Simulation summary

Task: estimate the HSE06 hybrid DFT result for Ac5Bi2O10Cl in C2/m.
Answer: calculated band gap 3.90 eV

Task: estimate the r2SCAN meta-GGA result for Zr3Cu4Si2/AlGaAs2 (001).
Answer: interface energy per unit area 0.58 J m⁻²

Task: estimate the r²SCAN with HSE06 band edges result for a N atom occupying an O lattice site in cristobalite-type boron arsenate in No. 82 (growth conditions most conducive to defect formation) (remark: further charges may be stable).
Answer: energy of formation for net charge +3 with the electron chemical potential at the VBM 0.61 eV, energy of formation for net charge +2 with the electron chemical potential at the VBM 1.71 eV, energy of formation for net charge +1 with the electron chemical potential at the VBM 2.79 eV, energy of formation for net charge 0 with the electron chemical potential at the VBM 4.12 eV and energy of formation for net charge -1 with the electron chemical potential at the VBM 7.73 eV

Task: estimate the r2SCAN meta-GGA result for Cs3InS3O12 in No. 161.
Answer: calculated direct band gap 5.01 eV

Task: estimate the r²SCAN+rVV10 result for InBa3N in No. 12.
Answer: orbital-resolved DOS at E_F for Ba 5d (eV⁻¹ per Ba atom) 0.24, orbital-resolved DOS at E_F for In 5s (eV⁻¹ per In atom) 0.015, orbital-resolved DOS at E_F for In 5p (eV⁻¹ per In atom) 1.01 and orbital-resolved DOS at E_F for N 2p (eV⁻¹ per N atom) 0.086

Task: estimate the MS-B86bl result for Cr3ZrHf2N6 in No. 189.
Answer: ΔH_f -0.58 eV/atom

Task: estimate the r2SCAN meta-GGA result for Ir2Zn2B in Cmcm.
Answer: maximum ρλ over the transport axes 84.4 ×10⁻¹⁶ Ω m²

Q: What does r2SCAN meta-GGA give for GaZnMg6 in No. 38?
A: The ΔH_f is -0.02 eV/atom.